Computed values

r2SCAN meta-GGA predicts that ordered CaAg₂Ga₁.₅Al₀.₅ [P4̄m2, #115] has a single-crystal elastic constant C11 of 81.7 GPa, a single-crystal elastic constant C12 of 56.4 GPa, a single-crystal elastic constant C13 of 64.3 GPa, a single-crystal elastic constant C33 of 102 GPa, a single-crystal elastic constant C44 of 28.1 GPa and a single-crystal elastic constant C66 of 27.8 GPa.
r2SCAN meta-GGA predicts that CoMn₃Ti₂ [R3̄m, #166] has a spectral extent of optical hyperbolicity of 0.00 eV and a mean imaginary part of the interband dielectric function from 800 to 2500 nm of 42.
r2SCAN shifted to the HSE06 gap gives Ti₂PaNa₃S₆ [C2/m, #12] a long-wavelength limit of the optical refractive index n_∞ of 3.01, a high-frequency relative permittivity of 9.08, an index of refraction at 589 nm of 2.60, a birefringence in the long-wavelength limit of 0.962, a double refraction for 589 nm light of 1.349 and a direct optical absorption onset E_onset at 1 μm⁻¹ of 1.32 eV.
r2SCAN meta-GGA gives Al₉Ga₂Zr₄Si [Pmmm, #47] a plasma energy of 4.19 eV, a Fermi-surface rms average of v_F of 6.54 ×10⁵ m/s, a bulk resistivity × electron mean free path of 20.7 ×10⁻¹⁶ Ω m², a ħω_p,min of 2.77 eV, a largest principal plasma frequency of 4.77 eV and a ρ_0λ along the best axis of 16.3 ×10⁻¹⁶ Ω m².
PBE0 gives Ga at the Ge position neighboring N at the O position in tetragonal GeO₂ (remark: Ga_Ge–N_O(+3) has rearranged away from the named sites; the host may rearrange around N_O(+4)) an association energy ((Ga(Ge)-N(O))⁺³ from Ga(Ge)⁻¹ + N(O)⁺⁴, > 0 is attractive) of 2.82 eV.
r2SCAN meta-GGA predicts that Zn₃Cu₂ [Imma, #74] has a mean Cu Bader volume of 12.8 Å³ and a mean Zn Bader volume of 14.2 Å³.
r2SCAN+rVV10 predicts that P-6m2 WC(10-10) on R-3m GaGeTe(0001) (remark: this method failed a lab check: work of separation) has a work of interfacial separation of 0.35 J/m^2.
r2SCAN meta-GGA gives KCaBe2(BO3)2F [P-31c] a root-mean-square displacement of K along one axis at 298 K of 0.102 Å, a root-mean-square displacement of Ca along one axis at 298 K of 0.084 Å, a root-mean-square displacement of Be along one axis at 298 K of 0.080 Å, a root-mean-square displacement of B along one axis at 298 K of 0.073 Å, a root-mean-square displacement of O along one axis at 298 K of 0.088 Å and a root-mean-square displacement of F along one axis at 298 K of 0.106 Å.
r2SCAN meta-GGA predicts that B2 RhY [Pm3̄m, #221] has a mean Y Bader volume of 14.5 Å³ and a mean Rh Bader volume of 25.4 Å³.
r2SCAN meta-GGA predicts that Ti2CoGa [P4/mmm] has an elastic shear modulus of 69.6 GPa, an elastic modulus of 180 GPa, a Poisson's coefficient ν of 0.29, a mass density of 6.40 g/cm3, a bulk modulus of 144 GPa and a universal anisotropy of 1.3.
r2SCAN+rVV10 gives CeKRb₂Cl₈ [P1̄, #2] a spontaneous magnetization of 0.032 T.
HSE06 hybrid DFT predicts that BiScCs₂Te₄ [P2/m, #10] has an E_form of -1.06 eV atom⁻¹.